KInTe2 in I4/mcm was studied in HSE06 + SOC, where its intrinsic carrier concentration at 900 K equals 4.5e+15 per cm³.
Within r2SCAN + SOC, Ag2CdSiO4 in I-4 (remark: The undoped crystal's own electrons and holes change the coefficient by 10 μV/K or more up to 10¹⁸ per cm³ at 300 K, up to 10¹⁹ at 600 K and up to 10²⁰ at 900 K, and the second set's often at heavier doping and lower temperature too. Those values, of which some even have their sign reversed, hang on the gap, and on giving electrons and holes the same relaxation time. r2SCAN usually makes a gap too narrow. HSE06 gives these bands a gap of 1.24 eV) is found to have an intrinsic carrier concentration at room temperature of 1.4e+17 per cm³, an intrinsic carrier concentration at 600 K of 4.1e+18 per cm³ and an intrinsic carrier concentration at 900 K of 1.7e+19 per cm³.
Bi3InO7 (bismuth indium oxide) in C222_1, no. 20 was studied in HSE06 + SOC, where its intrinsic carrier concentration at room temperature equals 1.2e+17 per cm³, its intrinsic carrier concentration at 600 K equals 1.6e+19 per cm³ and its intrinsic carrier concentration at 900 K equals 1e+20 per cm³.
TcP3 (technetium phosphide) in Pnma, no. 62 was studied in r2SCAN + SOC (remark: The undoped crystal's own electrons and holes change the coefficient by 10 μV/K or more up to 10¹⁹ per cm³ at 600 K and up to 10²⁰ at 900 K, and the second set's often at heavier doping and lower temperature too. Those values, of which some even have their sign reversed, hang on the gap, and on giving electrons and holes the same relaxation time. r2SCAN usually makes a gap too narrow. HSE06 gives these bands a gap of 0.90 eV), where its intrinsic carrier concentration at room temperature equals 5.4e+15 per cm³, its intrinsic carrier concentration at 600 K equals 2.3e+18 per cm³ and its intrinsic carrier concentration at 900 K equals 2.3e+19 per cm³.
orthorhombic PdSe2 in Pbca, no. 61 was studied in HSE06 + SOC, where its intrinsic carrier concentration at room temperature equals 4.9e+14 per cm³, its intrinsic carrier concentration at 600 K equals 3.3e+17 per cm³ and its intrinsic carrier concentration at 900 K equals 3.8e+18 per cm³.
Within HSE06 + SOC, In3GaF6 (indium gallium fluoride) in Fmmm, no. 69 is found to have an intrinsic carrier concentration at 900 K of 2.2e+15 per cm³.
Ta2PdSe2S4 in C2/m was studied in r2SCAN + SOC (remark: The undoped crystal's own electrons and holes change the coefficient by 10 μV/K or more up to 10²⁰ per cm³ at 300 K, up to 10²⁰ at 600 K and up to 10²¹ at 900 K, and the second set's often at heavier doping and lower temperature too. Those values, of which some even have their sign reversed, hang on the overlap, and on giving electrons and holes the same relaxation time. r2SCAN can close a real gap. HSE06 gives these bands no gap), where its intrinsic carrier concentration at room temperature equals 4.4e+20 per cm³, its intrinsic carrier concentration at 600 K equals 4.7e+20 per cm³ and its intrinsic carrier concentration at 900 K equals 5.2e+20 per cm³.
Within r2SCAN + SOC, Ag2AsPSe4 in P1 is found to have an intrinsic carrier concentration at 900 K of 1.4e+16 per cm³.
Within HSE06 + SOC, SnGe3S4 in Pm, no. 6 is found to have an intrinsic carrier concentration at 900 K of 2e+16 per cm³.
VCu3Se2S2 in Cmm2, no. 35 was studied in r2SCAN + SOC (remark: The undoped crystal's own electrons and holes change the coefficient by 10 μV/K or more up to 10¹⁸ per cm³ at 900 K, and the second set's often at heavier doping and lower temperature too. Those values hang on the gap, and on giving electrons and holes the same relaxation time. r2SCAN usually makes a gap too narrow. HSE06 gives these bands a gap of 1.77 eV), where its intrinsic carrier concentration at 600 K equals 1.4e+16 per cm³ and its intrinsic carrier concentration at 900 K equals 9.2e+17 per cm³.
Within HSE06 + SOC, In2ZnGeN4 in I-42m, no. 121 is found to have an intrinsic carrier concentration at 900 K of 3.3e+15 per cm³.
Within r2SCAN + SOC, the Ta-Ga compound TaGa3 in I4/mmm, no. 139 (remark: The undoped crystal's own electrons and holes change the coefficient by 10 μV/K or more up to 10²¹ per cm³ at 300 K, up to 10²¹ at 600 K and up to 10²¹ at 900 K, and the second set's often at heavier doping and lower temperature too. Those values, of which some even have their sign reversed, hang on the overlap, and on giving electrons and holes the same relaxation time. HSE06 gives these bands no gap) is found to have an intrinsic carrier concentration at room temperature of 4.2e+20 per cm³, an intrinsic carrier concentration at 600 K of 5.4e+20 per cm³ and an intrinsic carrier concentration at 900 K of 6.9e+20 per cm³.
Within HSE06 + SOC, anti-K2NiF4-type Ca4Sb2O is found to have an intrinsic carrier concentration at 900 K of 6.8e+15 per cm³.
LaAs2 (lanthanum arsenide) in P2_1/c, no. 14 was studied in HSE06 + SOC, where its intrinsic carrier concentration at room temperature equals 1.1e+16 per cm³, its intrinsic carrier concentration at 600 K equals 1.3e+18 per cm³ and its intrinsic carrier concentration at 900 K equals 8.4e+18 per cm³.
Within HSE06 + SOC, In5S5Br in Pmn2_1, no. 31 is found to have an intrinsic carrier concentration at 900 K of 2.1e+15 per cm³.
TaRuP in Pnma was studied in HSE06 + SOC, where its intrinsic carrier concentration at room temperature equals 8.1e+20 per cm³, its intrinsic carrier concentration at 600 K equals 8.8e+20 per cm³ and its intrinsic carrier concentration at 900 K equals 1e+21 per cm³.
Within r2SCAN + SOC, LaRh3Si2 in P6/mmm (remark: The undoped crystal's own electrons and holes change the coefficient by 10 μV/K or more up to 10²¹ per cm³ at 300 K, up to 10²¹ at 600 K and up to 10²¹ at 900 K, and the second set's often at heavier doping and lower temperature too. Those values, of which some even have their sign reversed, hang on the overlap, and on giving electrons and holes the same relaxation time) is found to have an intrinsic carrier concentration at room temperature of 8.1e+21 per cm³, an intrinsic carrier concentration at 600 K of 8.1e+21 per cm³ and an intrinsic carrier concentration at 900 K of 8.2e+21 per cm³.
Al2ScCON in R-3m, no. 166 was studied in HSE06 + SOC, where its intrinsic carrier concentration at 600 K equals 3.6e+15 per cm³ and its intrinsic carrier concentration at 900 K equals 2e+17 per cm³.
Y4MgSe7 (yttrium magnesium selenide) in Cm, no. 8 was studied in HSE06 + SOC, where its intrinsic carrier concentration at 600 K equals 1.4e+14 per cm³ and its intrinsic carrier concentration at 900 K equals 1.9e+16 per cm³.
Within HSE06 + SOC, ZnAl2B28 (zinc aluminum boride) in P1, no. 1 is found to have an intrinsic carrier concentration at 600 K of 8.5e+14 per cm³ and an intrinsic carrier concentration at 900 K of 1e+17 per cm³.
GaAl3Sb4 (gallium aluminum antimonide) in P-43m, no. 215 was studied in r2SCAN + SOC (remark: The undoped crystal's own electrons and holes change the coefficient by 10 μV/K or more up to 10¹⁸ per cm³ at 900 K, and the second set's often at heavier doping and lower temperature too. Those values hang on the gap, and on giving electrons and holes the same relaxation time. r2SCAN usually makes a gap too narrow. HSE06 gives these bands a gap of 0.90 eV), where its intrinsic carrier concentration at room temperature equals 4.3e+13 per cm³, its intrinsic carrier concentration at 600 K equals 4e+16 per cm³ and its intrinsic carrier concentration at 900 K equals 5.6e+17 per cm³.
Within r2SCAN + SOC, Cd2TeS in I-42d is found to have an intrinsic carrier concentration at 600 K of 3e+14 per cm³ and an intrinsic carrier concentration at 900 K of 2.4e+16 per cm³.
Within r2SCAN + SOC, Ge4TeSe3 in R3m, no. 160 (remark: The undoped crystal's own electrons and holes change the coefficient by 10 μV/K or more up to 10¹⁸ per cm³ at 300 K, up to 10¹⁹ at 600 K and up to 10²⁰ at 900 K, and the second set's often at heavier doping and lower temperature too. Those values hang on the gap, and on giving electrons and holes the same relaxation time. r2SCAN usually makes a gap too narrow. HSE06 gives these bands a gap of 0.21 eV) is found to have an intrinsic carrier concentration at room temperature of 6.7e+17 per cm³, an intrinsic carrier concentration at 600 K of 7.4e+18 per cm³ and an intrinsic carrier concentration at 900 K of 2.4e+19 per cm³.
Within r2SCAN + SOC, BaLaCuSe3 in Cmcm is found to have an intrinsic carrier concentration at 900 K of 2.1e+16 per cm³.
CdSnAsP in R3m was studied in r2SCAN + SOC (remark: The undoped crystal's own electrons and holes change the coefficient by 10 μV/K or more up to 10²⁰ per cm³ at 300 K, up to 10²⁰ at 600 K and up to 10²⁰ at 900 K, and the second set's often at heavier doping and lower temperature too. Those values, of which some even have their sign reversed, hang on the overlap, and on giving electrons and holes the same relaxation time. r2SCAN can close a real gap. HSE06 gives these bands a gap of 0.05 eV), where its intrinsic carrier concentration at room temperature equals 2.4e+19 per cm³, its intrinsic carrier concentration at 600 K equals 5.3e+19 per cm³ and its intrinsic carrier concentration at 900 K equals 9.2e+19 per cm³.
Within r2SCAN + SOC, SnGeTe2 in Pnma, no. 62 (remark: The undoped crystal's own electrons and holes change the coefficient by 10 μV/K or more up to 10¹⁸ per cm³ at 300 K, up to 10¹⁹ at 600 K and up to 10²⁰ at 900 K, and the second set's often at heavier doping and lower temperature too. Those values, of which some even have their sign reversed, hang on the gap, and on giving electrons and holes the same relaxation time. r2SCAN usually makes a gap too narrow. HSE06 gives these bands a gap of 0.47 eV) is found to have an intrinsic carrier concentration at room temperature of 2e+17 per cm³, an intrinsic carrier concentration at 600 K of 6.2e+18 per cm³ and an intrinsic carrier concentration at 900 K of 2.6e+19 per cm³.
As5Te7I in Cm, no. 8 was studied in HSE06 + SOC, where its intrinsic carrier concentration at room temperature equals 3.7e+14 per cm³, its intrinsic carrier concentration at 600 K equals 3.7e+17 per cm³ and its intrinsic carrier concentration at 900 K equals 4.8e+18 per cm³.
InLaOSe2 in P4/nmm, no. 129 was studied in HSE06 + SOC, where its intrinsic carrier concentration at 900 K equals 6.3e+15 per cm³.
La5O2NS4 in C2/m was studied in r2SCAN + SOC, where its intrinsic carrier concentration at 900 K equals 6.9e+15 per cm³.
Tl2PbZrSe4 (thallium lead zirconium selenide) in C2/c, no. 15 was studied in r2SCAN + SOC (remark: The undoped crystal's own electrons and holes change the coefficient by 10 μV/K or more up to 10¹⁸ per cm³ at 900 K, and the second set's often at heavier doping and lower temperature too. Those values hang on the gap, and on giving electrons and holes the same relaxation time. r2SCAN usually makes a gap too narrow. HSE06 gives these bands a gap of 0.82 eV), where its intrinsic carrier concentration at room temperature equals 2.4e+13 per cm³, its intrinsic carrier concentration at 600 K equals 3.5e+16 per cm³ and its intrinsic carrier concentration at 900 K equals 6.2e+17 per cm³.